r2SCAN gives β-AlLi$_5$O$_4$ a modulus of elasticity in shear of 56 GPa and an E of 139 GPa.
r2SCAN+U predicts that nickel rhodium niobium oxide (NiRhNbO$_6$) (No. 102) has a modulus of elasticity in shear of 86.8 GPa, an E of 227 GPa, a Poisson coefficient of 0.31, a theoretical density of 6.00 g/cc, a bulk modulus of 195 GPa and a universal anisotropy index (5G_V/G$_R$ + K$_V$/K$_R$ − 6) of 1.6.